Calculated properties

Pb3S2Se [No. 15] by r²SCAN+rVV10 -> unit-cell volume (24 atoms) 651.0 Å³, volume per atom 27.13 Å³
MgSiSb2 [No. 122] by HSE -> volume of the unit cell (Z = 4) 481.3 Å³
AlN by revPBE+D3(BJ) -> volume of the conventional unit cell 41.11 Å³, number of atoms in the cell 4
SiGe [Iba2] by GGA-PBEsol -> cell volume V (16 atoms) 308.1 Å³
La3Cu3As4 [No. 166] by r²SCAN+rVV10 -> cell volume V (hexagonal axes, 30 atoms) 656.4 Å³
YB [No. 166] by r²SCAN+rVV10 -> volume of the unit cell (hexagonal axes, Z = 6) 204.8 Å³
CdZnAl4O8 [No. 12] by GGA-PBE -> cell volume V 290.4 Å³, number of formula units Z 2
Al2In2PAs3 [No. 12] by r²SCAN -> cell volume V 320.3 Å³, number of formula units Z 2, volume per atom 20.02 Å³
MgCdZn2Te4 [No. 82] by r²SCAN -> volume of the conventional unit cell (16 atoms) 502.2 Å³, volume per atom 31.39 Å³
Ba2BeP2 [No. 62] by r²SCAN+rVV10 -> volume of the unit cell 539.2 Å³, number of formula units Z 4
LiClF6 [R-3] by HSE (remark: doubtful: it relaxed to a cell whose proportions differ from the given one's by over 8%) -> unit cell volume (hexagonal axes) 348.3 Å³, number of atoms in the cell 24
BiTeI [No. 156] by GGA-PBE -> volume of the conventional unit cell 128.8 Å³, number of atoms in the cell 3
Cd3HgO4 [No. 221] by revPBE -> unit-cell volume 114.4 Å³, number of formula units Z 1
W2OsTe4 [No. 2] by HSE -> cell volume V 358.9 Å³, number of formula units Z 2
SiB4S4 [No. 82] by r²SCAN -> unit cell volume 239.4 Å³, number of atoms in the cell 18
Sc2Ti2O7 [No. 12] by r²SCAN -> volume of the unit cell 287.8 Å³, number of atoms in the cell 22
Si3GeS8 [No. 121] by r²SCAN+D3(BJ) -> volume of the conventional unit cell 505.7 Å³, number of atoms in the cell 24, volume per atom 21.07 Å³
BaInP [No. 156] by PET-OMat-S (machine-learned potential) -> unit cell volume (Z = 1) 97.08 Å³
C10H8I3InO2 [No. 2] by r²SCAN+rVV10 -> unit cell volume 750.7 Å³, number of formula units Z 2
Ni3Cu [No. 139] by r²SCAN -> unit cell volume (8 atoms) 85.52 Å³
Sc2ZrO5 [No. 63] by HSE -> unit-cell volume (32 atoms) 430.4 Å³
Cu7Si [No. 225] by PET-OMAD-S (machine-learned potential) -> cell volume (32 atoms) 365.6 Å³
K5AgS2 [No. 140] by r²SCAN -> conventional cell volume 1161 Å³, number of formula units Z 4
ReSTe [F-43m] by PET-OMat-S (machine-learned potential) -> unit cell volume 1045 Å³, number of formula units Z 16, volume per atom 21.77 Å³